Simulation summary

crystal & symmetry & functional & result \\
\hline
SnUTe$_{4}$ & Imm2 & r2SCAN+rVV10 & cell volume V 403.2 Å³; number of atoms in the cell 12 \\
CdCl2-type nickel(IV) oxide & - & LDA+U & cell volume V (hexagonal axes) 85.12 Å³; number of atoms in the cell 9 \\
Ca2LaTaO6 & C2/m & MACE-MPA-0 (machine-learned potential) & cell volume V 292.8 Å³; number of formula units Z 2 \\
Cu$_{13}$Sr$_{4}$ & R$\bar{3}$m & PBE & cell volume V (hexagonal axes) 1060 Å³; number of formula units Z 3 \\
AgNaO & I4/mmm & r2SCAN & cell volume V 407.3 Å³; number of formula units Z 8; volume per atom 16.97 Å³ \\
CrAl$_{3}$Zn$_{2}$O$_{8}$ & R$\bar{3}$m & r2SCAN+U & cell volume V (hexagonal axes) 405.3 Å³; number of atoms in the cell 42 \\
Sc$_{2}$Ba$_{3}$O$_{5}$Cl$_{2}$ & I4/mmm & r2SCAN & cell volume V (Z = 2) 437.5 Å³ \\
La$_{3}$Ca$_{2}$ & R$\bar{3}$m & r2SCAN & cell volume V (hexagonal axes) 603.9 Å³; number of formula units Z 3 \\
NbSSe & P$\bar{6}$m2 & PBE+D3(BJ) & cell volume V (Z = 2) 115.6 Å³ \\
GeSiP$_{2}$ & Cm & PET-MAD-S 1.6 (machine-learned potential) & cell volume V 134.6 Å³; number of formula units Z 2 \\
SrZnO2 & R-3m & LDA & cell volume V (hexagonal axes) 213.8 Å³; number of formula units Z 3 \\
Cs3RbCd4O2Se4 & P1 & PBEsol & cell volume V 395.6 Å³; number of formula units Z 1 \\
cubic vacancy-ordered double perovskite rubidium hexaiodotellurate(IV) & - & PET-MAD-S 1.6 (machine-learned potential) & cell volume V (Z = 4) 1613 Å³; volume per atom 44.80 Å³ \\
GaWSi & Pbcm & r2SCAN & cell volume V (24 atoms) 379.9 Å³ \\
Pb$_{2}$SnSTe$_{2}$ & C2/m & r2SCAN & cell volume V (Z = 4) 750.9 Å³; volume per atom 31.29 Å³ \\
anatase titania & I4$_{1}$/amd & r2SCAN & cell volume V (12 atoms) 136.8 Å³; volume per atom 11.40 Å³ \\
rhombohedral lanthanum cobalt oxide & - & PET-OMat-S (machine-learned potential) & cell volume V (hexagonal axes) 345.5 Å³; number of formula units Z 6 \\
dicalcium nitride hydride & P$\bar{3}$m1 & LDA & cell volume V 60.48 Å³; number of atoms in the cell 4; volume per atom 15.12 Å³ \\
Sn$_{2}$ZrSc$_{3}$N$_{2}$ & P3m1 & r2SCAN & cell volume V 136.0 Å³; number of atoms in the cell 8; volume per atom 17.00 Å³ \\
rhombohedral double perovskite BiBa$_{2}$SbO$_{6}$ & - & r2SCAN & cell volume V (hexagonal axes, Z = 3) 471.6 Å³ \\
scheelite-type barium tungsten oxide & I4$_{1}$/a & PET-OMat-S (machine-learned potential) & cell volume V 424.3 Å³; number of formula units Z 4; volume per atom 17.68 Å³ \\
GeGaSbS & P3m1 & HSE06+D3(BJ) & cell volume V 98.22 Å³; number of formula units Z 1 \\
Ta$_{15}$Sr$_{8}$PO$_{48}$ & P1 & HSEsol & cell volume V 909.4 Å³; number of atoms in the cell 72 \\
LuTaSe4 & P2/c & HSE03 & cell volume V 294.3 Å³; number of atoms in the cell 12; volume per atom 24.52 Å³ \\